With MACE-MPA-0+D3(BJ) (machine-learned potential), we obtain for Al3As8B3Ga2 (P-6m2, No. 187) a volume of the unit cell of 327.8 Å³ and a number of atoms in the cell of 16.